{"compound": "Li2TlSbO4", "space_group": "I-42m", "method": "MACE-MPA-0 (machine-learned potential)", "lowest zone-centre optic mode frequency (negative when imaginary) [cm^-1]": 73.19}
{"compound": "NiIrSn2", "space_group": "P-3m1", "method": "r²SCAN", "average volume per atom [A^3/atom]": 18}
{"compound": "rhombohedral GaCdSbSe", "space_group": "R3m, No. 160", "system": "antimony-site carbon", "method": "r2SCAN+rVV10 with HSE06 band edges", "(0/1-) acceptor level above the valence band [eV]": 0.03, "(0/1-) acceptor level below the conduction band [eV]": 0.94}
{"compound": "rhombohedral InScNa2Br6", "space_group": "R3, No. 146", "method": "r2SCAN + SOC", "r²SCAN bandgap including SOC [eV]": 2.44}